Formula  Space group  Theory  Heat of formation [eV per atom]
monoclinic C₄H₆MnN₆O₃  P2₁/c  r2SCAN+rVV10  -0.39